Simulation summary

Formula	Symmetry	Method	Isochoric heat capacity (50 K) [J/(mol K)]	Isochoric heat capacity (100 K) [J/(mol K)]	Isochoric heat capacity (200 K) [J/(mol K)]	Isochoric heat capacity (298 K) [J/(mol K)]	Isochoric heat capacity (600 K) [J/(mol K)]	Isochoric heat capacity (1000 K) [J/(mol K)]
Mg3HgO4	Cmmm	r2SCAN meta-GGA	22.4	66.4	133.6	163.2	189.6	196.0